Calculated properties

According to r²SCAN, SrCuO2 [Cmcm, orthorhombic] (at 300 K) has a κ-weighted median phonon group velocity for transport along the least conductive direction of 2.0 km/s and a median lifetime of heat-carrying phonons along the direction of lowest thermal conductivity of 8.7 ps.
At the r²SCAN level, AgSnF6 [P-1] (at 300 K) shows a v_median of heat carriers along the axis of largest κ of 1.9 km/s and a median τ of heat-carrying phonons along the κ_max direction of 4.1 ps.
According to r²SCAN, CaZrO3 [Cmcm] (at 300 K) has a κ-weighted median phonon group velocity for transport along the least conductive direction of 2.4 km/s and a median lifetime of heat-carrying phonons along the direction of lowest thermal conductivity of 6.1 ps.